Computed values

optB86b-vdW run on rhombohedral Bi₂SnTe₄ (R-3m, No. 166) finished: formation energy = -0.26 eV/atom [experiment: formation enthalpy = -170.5 kJ/mol (298 K, EMF)]
r2SCAN+rVV10 run on hexagonal IrSeBr (P6₃mc, No. 186) finished: formation energy = -0.33 eV/atom